SnPbZn12Nd4Ge4 (space group Pmm2)
functional: r2SCAN, quasi-harmonic to first order, at constant pressure, with the electrons' part, if any
Cp(300 K) from r2SCAN: 552 J/(mol K)

GaCr6MgLiC3 (space group P2/m)
functional: PBEsol+DMFT at 600 K with a fixed double counting
share of the density of states projected onto magnetic ions at the poorer gap edge in dynamical mean-field theory (0 if there is no gap or a wide band sets it): 0.00 %
electronic heat capacity coefficient by DMFT: 28 mJ/(mol K²)

GaAgCa (space group Pnma)
functional: r2SCAN meta-GGA
E_hull: 37 meV/atom
cohesive energy of the solid: 3.02 eV atom⁻¹
density of states at the Fermi energy: 0.44 per eV per atom
γ_bare: 3.09 mJ/(mol K²)
mass density: 5.51 g cm⁻³

SnNb14Sb (space group Cmmm)
functional: r2SCAN meta-GGA
E_hull: 58 meV/atom
cohesive energy of the solid: 6.08 eV atom⁻¹
density of states at the Fermi energy: 0.86 per eV per atom
γ_bare: 32.3 mJ/(mol K²)
mass density: 8.70 g cm⁻³
formation energy per atom including spin-orbit coupling: -0.091 eV atom⁻¹

Ti3NbPdPt (space group I4/mmm)
functional: PBEsol+DMFT
electronic specific-heat coefficient γ: 22.074 mJ/(mol K²)

Ir2Ni4NbTa (space group Amm2)
functional: r2SCAN meta-GGA
E_hull: 15 meV/atom
cohesive energy of the solid: 6.36 eV atom⁻¹
density of states at the Fermi energy: 0.32 per eV per atom
γ_bare: 6.00 mJ/(mol K²)
mass density: 14.12 g cm⁻³
formation energy per atom including spin-orbit coupling: -0.454 eV atom⁻¹

RbLiS (space group P4/nmm)
functional: DFT (PBEsol)
wavenumber of the lowest-lying optical phonon at the Brillouin zone centre (negative if imaginary): 74.99 cm^-1
linear CTE α_avg (300 K): 27.60 ppm/K
α⊥c(300 K): 28.74 ppm/K
linear thermal expansion coefficient parallel to the c axis at 300 K: 25.31 ppm/K
Grüneisen coefficient at a temperature of 300 K: 1.347
Cp at 300 K: 70.86 J/(mol K)

spinel MnFe2O4 (space group Fd-3m)
functional: r2SCAN+U
constant-volume heat capacity at 50 K: 14.0 J/(mol K)
constant-volume heat capacity at 100 K: 49.0 J/(mol K)
constant-volume heat capacity at 200 K: 107.8 J/(mol K)
constant-volume heat capacity at 298 K: 136.5 J/(mol K)
constant-volume heat capacity at 600 K: 163.8 J/(mol K)
constant-volume heat capacity at 1000 K: 170.1 J/(mol K)
experiment: heat capacity 149.22 J/(mol K) (298 K)

Pt4Sc7La3 (space group C2/m)
functional: r2SCAN meta-GGA
E_hull: 80 meV/atom
cohesive energy of the solid: 5.29 eV atom⁻¹
density of states at the Fermi energy: 1.07 per eV per atom
γ_bare: 35.3 mJ/(mol K²)
mass density: 7.62 g cm⁻³
formation energy per atom including spin-orbit coupling: -0.808 eV atom⁻¹

YSb5O12 (space group R-3m)
functional: r2SCAN meta-GGA
lattice vibrational entropy at 50 K: 32 J/(mol K)
lattice vibrational entropy at 100 K: 103 J/(mol K)
lattice vibrational entropy at 200 K: 247 J/(mol K)
lattice vibrational entropy at 298 K: 369 J/(mol K)
lattice vibrational entropy at 600 K: 635 J/(mol K)
lattice vibrational entropy at 1000 K: 853 J/(mol K)

Zn3AuPtNiZr3 (space group P-6)
functional: r2SCAN meta-GGA
E_hull: 0.0 meV/atom
cohesive energy of the solid: 4.56 eV atom⁻¹
density of states at the Fermi energy: 0.57 per eV per atom
γ_bare: 12.15 mJ/(mol K²)
mass density: 10.01 g cm⁻³
formation energy per atom including spin-orbit coupling: -0.650 eV atom⁻¹

beta-magnesium molybdate (MgMoO4)
functional: r2SCAN meta-GGA
constant-volume heat capacity at 50 K: 18.6 J/(mol K)
constant-volume heat capacity at 100 K: 47.4 J/(mol K)
constant-volume heat capacity at 200 K: 88.2 J/(mol K)
constant-volume heat capacity at 298 K: 109.2 J/(mol K)
constant-volume heat capacity at 600 K: 135.0 J/(mol K)
constant-volume heat capacity at 1000 K: 144.0 J/(mol K)
experiment: heat capacity 26.57 cal/(mol K) (298 K)

sodalite-type Mg4P6N12S
functional: r2SCAN, quasi-harmonic to first order, at constant pressure, with the electrons' part, if any
Cp(300 K) from r2SCAN: 336 J/(mol K)

NdNi2Al3 (space group P6/mmm)
functional: r2SCAN meta-GGA
lattice vibrational entropy at 50 K: 13.2 J/(mol K)
lattice vibrational entropy at 100 K: 52.2 J/(mol K)
lattice vibrational entropy at 200 K: 124.2 J/(mol K)
lattice vibrational entropy at 298 K: 175.8 J/(mol K)
lattice vibrational entropy at 600 K: 275.4 J/(mol K)
lattice vibrational entropy at 1000 K: 351.0 J/(mol K)

RuY3O7 (space group C2221)
functional: r2SCAN meta-GGA
lattice vibrational entropy at 50 K: 13 J/(mol K)
lattice vibrational entropy at 100 K: 53 J/(mol K)
lattice vibrational entropy at 200 K: 143 J/(mol K)
lattice vibrational entropy at 298 K: 220 J/(mol K)
lattice vibrational entropy at 600 K: 387 J/(mol K)
lattice vibrational entropy at 1000 K: 522 J/(mol K)

Sn6Mn6Nd (space group Immm)
functional: r2SCAN meta-GGA
E_hull: 11 meV/atom
density of states at the Fermi energy: 0.60 per eV per atom
γ_bare: 18.5 mJ/(mol K²)
mass density: 7.61 g cm⁻³
net moment of the non-4f electrons: 2.24 μB per formula unit
formation energy per atom including spin-orbit coupling: -0.193 eV atom⁻¹